Calculated properties

Sb3AsS4Br4 in P1 by r2SCAN+rVV10 -> net magnetic moment 0.00 μB/formula unit
CuF2·2H2O in Pna21 by r2SCAN -> magnetic moment per formula unit 0.00 μB
CsTl₄I₅ in Cmcm by PBE -> magnetic moment 0.00 μB/formula unit
NiPtBi₂ in P3̄m1 by r2SCAN+rVV10 -> total magnetic moment 0.00 μB per formula unit
Cu4ZnFeGe2S8 in Amm2 by r2SCAN -> net moment 0.00 μB/formula unit
HfTa5Mo6 in Immm by PBEsol -> total spin moment 0.00 μB/formula unit
Y16HfZr15O56 in R-3m by r2SCAN -> magnetic moment 0.00 μB per formula unit
Co₃Al₂Si in P3̄m1 by r2SCAN -> net moment per formula unit 1.49 μB
BaIr₂SiP in I4mm by r2SCAN -> net moment per formula unit 0.00 μB
KTaSe3 in C2221 by HSE06 -> magnetic moment 0.00 μB per formula unit
HgSnS in P2₁/m by r2SCAN+rVV10 -> total spin moment 0.00 μB/formula unit
Na₂NiS₂ in Ibam by r2SCAN (remark: not the ground state) -> magnetic moment 2.0 μB per formula unit